crystal & space group & system & theory & remark & result \\
\hline
CsTlCrCl6 & P312 & - & r2SCAN+U+rVV10 & - & energy above hull 117 meV/atom; density 3.34 g/cm³; formation energy with spin-orbit coupling -1.393 eV/atom \\
rhombohedral niobium aluminum carbide (Nb₅Al₂C₃) & R3̄m & - & r2SCAN+DMFT at 600 K with a fixed double counting & - & magnetic ions' share of the states at the poorer edge of the gap by DMFT, taken as 0 if there is no gap or a wide band sets it 0.00 % \\
type-II clathrate Ge & - & - & HSE06 & - & undoped Seebeck coefficient with scattering by density of states (900 K) -804 μV/K \\
SnGa4S7 & Pc & - & PBEsol & - & formation energy -0.7 eV per atom \\
tetragonal Mg₃Pt₁₂Cu intermetallic & P4/mmm & - & r2SCAN & - & formation energy -0.5 eV per atom \\
monoclinic CsEuC₂O₆ & C2/c & - & r2SCAN & - & site moments (Eu) 6.05 μB \\
tetragonal FePd₂Pt₂ intermetallic & I4/mmm & - & r2SCAN & - & mean Bader charge (Fe) 0.87 e; mean Bader charge (Pd) 0.02 e; mean Bader charge (Pt) -0.46 e \\
rhombohedral strontium silver antimonide (SrAg₄Sb₂) & R3̄m & n-type conduction & r2SCAN+SOC & The undoped crystal's own electrons and holes change the coefficient by 10 μV/K or more up to 10²¹ per cm³ at 300 K, up to 10²¹ at 600 K and up to 10²¹ at 900 K, and the second set's often at heavier doping and lower temperature too. Those values hang on the overlap, and on giving electrons and holes the same relaxation time. r2SCAN can close a real gap. HSE06 gives these bands no gap & Seebeck coefficient at 600 K (doping 1e+18 per cm³) -21 μV/K; Seebeck coefficient at 600 K (doping 1e+19 per cm³) -21 μV/K; Seebeck coefficient at 600 K (doping 1e+20 per cm³) -22 μV/K; Seebeck coefficient at 600 K (doping 1e+21 per cm³) -27 μV/K \\
tetragonal Sc₄MgCo₃ intermetallic & P4/mmm & - & r2SCAN & - & magnetic moment 0.1 μB per atom \\
trigonal Ba₃OS₂ & P3̄m1 & - & SevenNet-0 (machine-learned potential) & - & shear modulus (Hill average) 20.76 GPa; Young's modulus (Hill average) 54.69 GPa; elastic constant C11 72.49 GPa; elastic constant C12 41.96 GPa; elastic constant C13 36.58 GPa; elastic constant C33 74.24 GPa \\
rhombohedral strontium rhodium ruthenium oxide (Sr₂RhRuO₆) & R3̄ & calculated at 300 K & r2SCAN & - & median free path (heat carriers) 2.0 nm; median speed (heat carriers) 2.6 km/s; median lifetime (heat carriers) 0.95 ps \\
monoclinic magnesium platinum silicide (MgPt₂Si₂) & C2/m & - & r2SCAN & - & elastic constant (C44) 36.3 GPa; elastic constant (C55) 41.2 GPa; elastic constant (C66) 77.5 GPa; elastic constant (C15) -1.3 GPa; elastic constant (C25) -2.2 GPa; elastic constant (C35) -6.4 GPa \\